Simulation summary

Compound; Symmetry; Case; Method; Remark; Result; experiment
Hg2PoSe; I-42d; (110) surface; r2SCAN+rVV10; -; surface energy per unit area 0.26 J m⁻²; -
ZrAu₃Te₄; P-43m; -; r2SCAN+rVV10; -; "wavelength of the reflectance dip 420 nm; reflectivity at the dip wavelength 34 %"; -
Hg2P3Cl; C2/c; -; r²SCAN; -; "Fröhlich coupling constant α for electrons 0.823; conduction-band polaron binding energy 13 meV; electron effective mass including polaronic renormalisation 0.40 mₑ; Fröhlich coupling constant α for holes 1.04; stabilisation energy of the hole polaron 17 meV; hole polaron effective mass 0.67 mₑ"; -
Ta₂HfN; P4/nmm; -; PBEsol+DMFT at 600 K with a fixed double counting, paramagnetic; -; "paramagnetic DMFT band gap 0.0 eV; ratio of the DMFT effective mass to the band mass 1.06; Sommerfeld parameter γ per f.u. in dynamical mean-field theory (DMFT) 6.4 mJ/(mol K²); maximum root-mean-square z component of the instantaneous local moment in DMFT 1.68 Bohr magnetons; maximum persistent local moment μ_loc (one Cartesian component, paramagnetic DMFT) 0.11 Bohr magnetons"; -
Ag₂SiS₃; P2₁/c; -; r²SCAN; -; "unit-cell edge length a 6.628 Å; length of lattice vector b 6.648 Å; length of lattice vector c 13.23 Å; D_calc 4.391 g/cm3; mean nearest-neighbor separation 2.261 Å; lattice parameter β (conventional cell) 118.1 degrees"; density 4.3988 g/cm³ (monoclinic, calculated from X-ray cell)
C₅H₇N₃O₂S; P2₁/c; -; r2SCAN+rVV10; -; "formation energy relative to the convex hull 392 meV per atom; cohesive energy of the solid 4.42 eV per atom; D_calc 1.61 g/cm3"; -
ZnAg₉; Pmmm; -; GGA-PBEsol; without LO-TO splitting; maximum zone-center phonon frequency (no LO-TO splitting) 178 cm-1; -
C18H18CoN4O6; P-1; -; r2SCAN+rVV10; -; "second-order elastic constant C11 27.2 GPa; second-order elastic constant C12 18.8 GPa; second-order elastic constant C13 18.1 GPa; second-order elastic constant C22 57.7 GPa; second-order elastic constant C23 12.3 GPa; second-order elastic constant C33 43.7 GPa"; -
CrV₂C₃; P-6m2; -; r²SCAN; -; formation energy -0.15 eV per atom; -
TlRbGeO₃; P-1; -; r²SCAN; -; "mh* at 12° from [110] 1.8 mₑ; mh* at 10° from [1−10] 4.9 mₑ; effective mass of holes at 6° to the ab-plane normal 21 mₑ"; -
AlRhFeHf; F-43m; -; r²SCAN; -; formation energy -0.67 eV per atom; -
Sn₅S₂Se₄Te₄; P3m1; -; BEEF-vdW; -; electronic DOS in a window of about ±0.4 eV centered on the Fermi energy 0.360 states/eV per atom; -
ZnV₈; I4/mmm; -; PET-OMat-S (machine-learned potential); -; mean atomic volume 13.6 Å^3/atom; -
Ta₂Mn₂Mg₂O₉; P-3c1; at 300 K; r2SCAN+U; -; "frequency below which phonons contribute 50% of κL 61 cm-1; frequency below which phonons contribute 90% of κL 120 cm-1"; -
Cd3HgSeTe3; R3m; -; GGA-PBEsol; -; lowest Γ-point phonon frequency excluding acoustic modes (imaginary reported as negative) 19.91 cm-1; -
CuAgO₂; Pmna; -; HSEsol+SOC; doubtful: the run may have ended in a false, metastable or unconverged electronic or spin state; electronic DOS in a window of about ±0.2 eV centered on the Fermi energy 0.305 states/eV per atom; -
CuSr₂O₂Br; R-3m; -; r²SCAN; -; "square root of the c-axis mean-square displacement (MSD) of Sr at 298 K 0.118 Å; r.m.s. amplitude of thermal vibration of Sr transverse to the c-axis at T = 298 K 0.097 Å; square root of the c-axis mean-square displacement (MSD) of Cu at 298 K 0.097 Å; r.m.s. amplitude of thermal vibration of Cu transverse to the c-axis at T = 298 K 0.119 Å; square root of the c-axis mean-square displacement (MSD) of O at 298 K 0.102 Å; r.m.s. amplitude of thermal vibration of O transverse to the c-axis at T = 298 K 0.112 Å"; -
monoclinic ScBiO₃; -; -; r²SCAN; -; "% change in a per 1% change in cell volume 0.31; percent change in lattice parameter b per 1% change in volume 0.50; % change in c per 1% change in cell volume 0.22"; -
Bi₄CaO₉; P2/c; -; r²SCAN; -; "formation energy relative to the convex hull 26 meV per atom; cohesive energy of the solid 4.04 eV per atom; D_calc 8.23 g/cm3; formation energy with SOC -1.276 eV per atom"; -
Al₃MnNb₂; P6₃/mmc; -; r²SCAN; -; "second-order elastic constant C11 294 GPa; second-order elastic constant C12 68.3 GPa; second-order elastic constant C13 79.2 GPa; second-order elastic constant C33 285 GPa; second-order elastic constant C44 104 GPa"; -
K3Pt2O4; Cmcm; -; r²SCAN; -; "average phonon wavenumber 256 cm-1; Debye temperature from the first moment of the phonon density of states 491 K; width of the largest phonon bandgap 57 cm-1; ZPVE 47.6 meV per atom; mass-specific isochoric heat capacity at 298 K 0.334 J g⁻¹ K⁻¹"; -
r-BN; R3m; -; r²SCAN; -; "D_calc 2.22 g/cm3; E_hull (compound itself excluded from the hull) -1220 meV per atom; cohesive energy of the solid 6.87 eV per atom"; "density 2.25 g/cm³ (rhombohedral); BN (zincblende, F-43m): cohesive energy 6.7 eV per atom"
amorphous Al₀.₂₈₅₇Mg₀.₁₄₂₉O₀.₅₇₁₄; -; hydrogen at the oxygen position (H_O), mean over sites, Fermi level at the valence band's top, against H2 molecules and O2 molecules; HSE06; "this method failed its lab check; a learned potential made the glass"; "formation energy of the +1 charge state 1.78 eV; formation energy of the 0 charge state 6.71 eV; formation energy of the -1 charge state 10.89 eV"; -
Al₅Ba₃; P6₃/mmc; -; r²SCAN; -; "mean phonon frequency ⟨ω⟩ for Ba atoms 73 cm-1; mean phonon frequency ⟨ω⟩ for Al atoms 197 cm-1"; -